Computed values

| formula | space group | method | result |
|---|---|---|---|
| Ga4PSb3 | P-43m | r2SCAN | unit cell volume 212.0 Å³; number of formula units Z 1; volume per atom 26.50 Å³ |
| RhAg₅ | P4/mmm | LDA | unit cell volume 93.11 Å³; number of formula units Z 1 |